Computed values

CaY2O4 [Cmcm] was studied in DFT-r2SCAN (remark: without LO-TO splitting), where its maximum zone-center phonon frequency (no LO-TO splitting) equals 603 cm-1.